Calculated properties

Crystal  Space group  Functional  Result
monoclinic TaOBr₃  C2/m  rVV10  volume of the unit cell (Z = 4) 498.4 Å³; volume per atom 24.92 Å³
hexagonal IrCu  P-6m2  DFT (PBEsol)  conventional cell volume (Z = 1) 26.03 Å³
orthorhombic CdSnP₁₄  Pnma  r2SCAN meta-GGA  unit cell volume (Z = 4) 1443 Å³
monoclinic ordered MgSi₀.₅Ge₀.₅O₃  C2/m  rigid-ion Morse (force field)  cell volume (20 atoms) 181.0 Å³
rhombohedral Zr₂PTe₂  R-3m  r2SCAN+D4  conventional cell volume (hexagonal axes, 15 atoms) 381.8 Å³
TaFeNi2  Amm2  r2SCAN meta-GGA  unit cell volume (16 atoms) 196.1 Å³
cubic Fe  Fm-3m  MACE-MPA-0 (machine-learned potential)  volume of the unit cell (4 atoms) 41.18 Å³
wurtzite CdS  P63mc  PET-MAD-S 1.6+D3(BJ) (machine-learned potential)  conventional cell volume (Z = 2) 99.88 Å³; volume per atom 24.97 Å³